Computed values

Formula  Theory  E_ZPL [eV]  Huang-Rhys coupling constant S
NV⁻ in diamond with side Si+Si+Si at (+2, +2, +2)% strain  VASP (PBE, k-mesh)  1.825  2.60